Simulation summary

Within optB88-vdW, SiSSe (P3m1) is found to have a volume of the conventional unit cell (3 atoms) of 61.08 Å³.
Within r²SCAN+rVV10, Y3Ru2Hg (P4/mmm) is found to have a volume of the conventional unit cell of 127.4 Å³ and a number of formula units Z of 1.
Sc2CuGa3 (P3m1) was studied in DFT-r2SCAN, where its volume of the conventional unit cell equals 103.1 Å³ and its number of formula units Z equals 1.
Within DFT-PBEsol, Sr2HfS4 (I4/mmm) is found to have a volume of the conventional unit cell of 351.4 Å³ and a number of atoms in the cell of 14.
Within DFT-HSE06, HfTaB4 (Immm) is found to have a volume of the conventional unit cell (Z = 2) of 113.1 Å³.
PtNiSi2 (Pmn2_1) was studied in PET-OMat-S (machine-learned potential), where its volume of the conventional unit cell equals 110.6 Å³, its number of formula units Z equals 2 and its volume per atom equals 13.82 Å³.
LuMn2B6 (Immm) was studied in DFT-r2SCAN, where its volume of the conventional unit cell (Z = 2) equals 160.6 Å³.
Sc2Co3Ga5 (Ibam) was studied in DFT-r2SCAN, where its volume of the conventional unit cell (40 atoms) equals 597.6 Å³.
Within DFT-r2SCAN, YbNiGe (Pnma) is found to have a volume of the conventional unit cell of 206.0 Å³ and a number of atoms in the cell of 12.
Within r²SCAN+rVV10, SrSnGeSe4 (P2_1) is found to have a volume of the conventional unit cell (14 atoms) of 402.1 Å³ and a volume per atom of 28.72 Å³.
KAgMnO3 (P2_1/m) was studied in r²SCAN+U, where its volume of the conventional unit cell equals 187.8 Å³ and its number of formula units Z equals 2.
Within CHGNet 0.3.0+D3(BJ) (machine-learned potential), CdCl2 (R-3m) is found to have a volume of the conventional unit cell (hexagonal axes, Z = 3) of 232.9 Å³ and a volume per atom of 25.88 Å³.